SrMg₂GaSi in I4mm by r2SCAN meta-GGA => density of states at the Fermi level 0.25 per eV per atom
PdIr₅S₈ in F4̄3m by r2SCAN meta-GGA => density of states at the Fermi level 0.47 per eV per atom
BaPtSn₂ in Cmcm by r2SCAN meta-GGA => density of states at the Fermi level 0.37 per eV per atom
ZrPd₈Zn₂ in C2/m by r2SCAN meta-GGA => density of states at the Fermi level 0.51 per eV per atom